Computed values

* RuLiZn2 intermetallic (space group Fm-3m, cubic): DFT-HSE06 (remark: without LO-TO splitting) highest zone-center phonon 401 cm-1
* As4GaIn4P (space group R3m, rhombohedral): DFT-PBEsol (remark: without LO-TO splitting) highest zone-center phonon 338 cm-1
* barium strontium niobium oxide Ba3SrNb2O9 (space group P-3m1, trigonal), +2.4% biaxial strain parallel to (0001): DFT-r2SCAN (remark: without LO-TO splitting) highest zone-center phonon 816 cm-1
* In2MnHgF6 (space group Fm-3m): DFT-HSE06 (remark: without LO-TO splitting) highest zone-center phonon 598 cm-1
* FeAl3 intermetallic (space group P42/mnm, tetragonal): DFT-PBEsol (remark: without LO-TO splitting) highest zone-center phonon 441 cm-1
* ruthenium iridium oxide RuIrO4 (space group Cmmm, orthorhombic): DFT-r2SCAN (remark: without LO-TO splitting) highest zone-center phonon 714 cm-1
* CoMn3 intermetallic (space group P4/nmm, tetragonal): PET-OMat-S (machine-learned potential) (remark: without LO-TO splitting) highest zone-center phonon 278 cm-1
* Pb4Hg2Se4TeS (space group Cm), on the lattice of Cd4Hg2Se4TeS: PET-MAD-S 1.6 (machine-learned potential) (remark: without LO-TO splitting) highest zone-center phonon 203 cm-1
* InAl2BSb4 (space group P3m1): DFT-PBEsol (remark: without LO-TO splitting) highest zone-center phonon 521 cm-1
* Ba2GaO6Sb (space group Fm-3m, cubic): r²SCAN+D3(BJ) (remark: without LO-TO splitting) highest zone-center phonon 732 cm-1
* double perovskite BiCs2F6K: DFT-r2SCAN (remark: has imaginary modes; without LO-TO splitting) highest zone-center phonon 467 cm-1
* cesium chromium telluride CsCrTe2 (space group R-3m, rhombohedral): DFT-PBEsol (remark: without LO-TO splitting) highest zone-center phonon 215 cm-1